First-principles data

Formula & Space group & Functional & Result \\
\hline
GeSiTi & Fdd2 & r2SCAN meta-GGA & unit cell volume 357.6 Å³; number of atoms in the cell 24; volume per atom 14.90 Å³ \\
Cs2RbAuF6 & I4/mmm & r2SCAN+rVV10 & unit cell volume (20 atoms) 427.6 Å³ \\
Ni6(P3O10)(P2O7)2 & P21/m & r2SCAN+U & unit cell volume 828.1 Å³; number of formula units Z 2 \\
Sr6Ir3Zn2Cd & Cm & r2SCAN meta-GGA & unit cell volume 811.5 Å³; number of atoms in the cell 24 \\
Zr4Ti3Ge2C6 & P63/mmc & r2SCAN meta-GGA & unit cell volume (Z = 2) 399.0 Å³; volume per atom 13.30 Å³ \\
BFN2Sr2 & P4/nmm & r2SCAN meta-GGA & unit cell volume 191.2 Å³; number of atoms in the cell 12 \\
ilmenite-type magnesium metagermanate & - & r2SCAN meta-GGA & unit cell volume (hexagonal axes) 290.8 Å³; number of formula units Z 6 \\
Cs2Ge3Se8Zn & P2_12_12_1 & r2SCAN meta-GGA & unit cell volume 1783 Å³; number of atoms in the cell 56; volume per atom 31.84 Å³ \\
Ag2AuCsTe2 & C2/m & r2SCAN meta-GGA & unit cell volume 411.7 Å³; number of atoms in the cell 12; volume per atom 34.31 Å³ \\
calcium oxide (CaO) & P6_3/mmc & r2SCAN meta-GGA & unit cell volume 110.6 Å³; number of formula units Z 4 \\
CTe2 & P42/mnm & r2SCAN+rVV10+SOC & unit cell volume 213.7 Å³; number of atoms in the cell 6 \\
Li2Ti9N12 & C2/m & DFT (PBEsol) & unit cell volume (46 atoms) 455.9 Å³; volume per atom 9.910 Å³ \\
BNb2Si & P6_3/mmc & MACE-MPA-0 (machine-learned potential) & unit cell volume 115.7 Å³; number of atoms in the cell 8 \\
rock-salt LaP & Fm-3m & r2SCAN meta-GGA & unit cell volume (Z = 4) 223.8 Å³; volume per atom 27.98 Å³ \\
NiWO4 & P2/c & DFT-LDA & unit cell volume (Z = 2) 119.7 Å³ \\
GeO4Si & Cmmm & DFT-LDA & unit cell volume 102.2 Å³; number of formula units Z 2; volume per atom 8.515 Å³ \\
LuSi4SrY3 & Pmmn & r2SCAN meta-GGA & unit cell volume (18 atoms) 443.9 Å³ \\
BaKP & Pnma & r2SCAN+rVV10 & unit cell volume 390.7 Å³; number of atoms in the cell 12 \\
Ag2Mg2CO & R3m & SevenNet-0 (machine-learned potential) & unit cell volume (hexagonal axes, Z = 3) 284.2 Å³ \\
YSc3Al2N6 & Cm & MACE-MPA-0 (machine-learned potential) & unit cell volume 266.6 Å³; number of atoms in the cell 24; volume per atom 11.11 Å³ \\
CuZr2Sb3 & P-4m2 & WC & unit cell volume 128.5 Å³; number of formula units Z 1; volume per atom 21.42 Å³ \\
Ga4BAs3Sb2 & Cm & DFT (PBEsol) & unit cell volume 453.4 Å³; number of formula units Z 2 \\
MgC2 & P42/mnm & vdW-DF3-opt1 & unit cell volume (Z = 2) 75.49 Å³ \\
CdCu2 Laves phase & P6_3/mmc & PET-OMat-S (machine-learned potential) & unit cell volume (12 atoms) 177.4 Å³ \\